Simulation summary

Ba3Nb2O8 (C2/m)
functional: DFT-r2SCAN
calculated band gap: 5.29 eV

Ge$_2$Sn$_7$C (Imm2, No. 44)
functional: DFT-HSE06
calculated band gap: 0.00 eV